Calculated properties

When NSi3V5 (P63/mcm, No. 193) is calculated with r²SCAN, the unit-cell volume is 212.2 Å³ and the number of formula units Z is 2.
When Ga2Zr3 (P4/mbm, No. 127) is calculated with PBEsol, the unit-cell volume is 193.7 Å³ and the number of atoms in the cell is 10.